At the r²SCAN level, ErCu3O2(SeO3)2Cl (space group Pmmn) shows an electron effective mass of 3.70 electron masses.

According to GLLB-SC, chalcopyrite MgGeSb2 has an electron effective mass of 0.07 electron masses.

At the GGA-PBEsol level, chalcopyrite ZnSnP2 shows an electron effective mass of 0.07 electron masses.

According to r²SCAN, Mg4Cd4Te3SSe4 (space group P1) (on the lattice of Mg4Pb4Te3SSe4) has an electron effective mass of 0.14 electron masses.